Calculated properties

compound & symmetry & case & method & electronic DOS in a window of about ±0.2 eV centered on the Fermi energy [states/eV per atom] & average v_F [10⁵ m/s] \\
\hline
PtTe & R-3m & +2.4% uniaxial strain along [1-100], other dimensions held & LDA & 0.474 & 7.734 \\